We ran r²SCAN on ZrCrGa₅ in P4/mmm and found that its distance to the convex hull is 52 meV atom⁻¹, its crystal binding energy relative to isolated atoms is 3.63 eV atom⁻¹, its electronic density of states at the Fermi level N(E_F) is 0.31 per eV per atom, its bare Sommerfeld coefficient is 5.18 mJ/(mol K²) and its density ρ is 6.92 g cm⁻³.
We ran r²SCAN on Eu₂PdSi₃ in P6/mmm and found that its distance to the convex hull is 0.0 meV atom⁻¹, its crystal binding energy relative to isolated atoms is 4.55 eV atom⁻¹, its electronic density of states at the Fermi level N(E_F) is 0.75 per eV per atom, its bare Sommerfeld coefficient is 10.68 mJ/(mol K²) and its density ρ is 6.40 g cm⁻³.
We ran r²SCAN on Y₆Au₂S in P2₁/c and found that its distance to the convex hull is 27 meV atom⁻¹, its crystal binding energy relative to isolated atoms is 4.79 eV atom⁻¹, its electronic density of states at the Fermi level N(E_F) is 0.77 per eV per atom, its bare Sommerfeld coefficient is 16.29 mJ/(mol K²), its density ρ is 6.50 g cm⁻³ and its formation energy per atom including spin-orbit coupling is -0.980 eV atom⁻¹.
We ran r²SCAN+rVV10 on K2CdSb2 in C2/m and found that its distance to the convex hull is 45 meV atom⁻¹, its crystal binding energy relative to isolated atoms is 2.25 eV atom⁻¹, its electronic density of states at the Fermi level N(E_F) is 0.05 per eV per atom, its bare Sommerfeld coefficient is 0.65 mJ/(mol K²), its density ρ is 4.38 g cm⁻³ and its formation energy per atom including spin-orbit coupling is -0.496 eV atom⁻¹.